{"formula": "Sr2AgSn3", "sg": "Cm", "xc": "r²SCAN", "field gradient Vzz (Ag) [×10²¹ V/m²]": -1.62, "field gradient's asymmetry (Ag)": 0.63}
{"formula": "ScIrZn", "sg": "P-62m", "xc": "r²SCAN", "field gradient Vzz (Sc) [×10²¹ V/m²]": -2.23, "field gradient's asymmetry (Sc)": 0.96, "quadrupole coupling size (Sc) [MHz]": 11.9, "highest NQR line (Sc) [MHz]": 2.29, "field gradient Vzz (Zn) [×10²¹ V/m²]": 5.56, "field gradient's asymmetry (Zn)": 0.76}
{"formula": "Sc2Mg", "sg": "Cmcm", "xc": "r²SCAN", "field gradient Vzz (Mg) [×10²¹ V/m²]": 0.06, "field gradient's asymmetry (Mg)": 0.35, "quadrupole coupling size (Mg) [MHz]": 0.312, "highest NQR line (Mg) [MHz]": 0.091}
{"formula": "CrTiO3(OH)", "sg": "Pmc2_1", "xc": "r2SCAN+U", "field gradient Vzz (Cr) [×10²¹ V/m²]": -1.56, "field gradient's asymmetry (Cr)": 0.13, "quadrupole coupling size (Cr) [MHz]": 5.66, "highest NQR line (Cr) [MHz]": 2.84, "field gradient Vzz (Ti) [×10²¹ V/m²]": -2.64, "field gradient's asymmetry (Ti)": 0.81}